Computed values

In6Se7 (P2_1/m, No. 11), holes
functional: r²SCAN + spin-orbit coupling
remark: The undoped crystal's own electrons and holes change the coefficient by 10 μV/K or more up to 10¹⁹ per cm³ at 300 K, up to 10¹⁹ at 600 K and up to 10²⁰ at 900 K, and the second set's often at heavier doping and lower temperature too. Those values, of which some even have their sign reversed, hang on the gap, and on giving electrons and holes the same relaxation time. r2SCAN usually makes a gap too narrow. HSE06 gives these bands a gap of 0.30 eV
absolute Seebeck coefficient S(T = 600 K) at doping level N = 1e+18 cm⁻³: -28 μV K⁻¹
absolute Seebeck coefficient S(T = 600 K) at doping level N = 1e+19 cm⁻³: 71 μV K⁻¹
absolute Seebeck coefficient S(T = 600 K) at doping level N = 1e+20 cm⁻³: 113 μV K⁻¹
absolute Seebeck coefficient S(T = 600 K) at doping level N = 1e+21 cm⁻³: 41 μV K⁻¹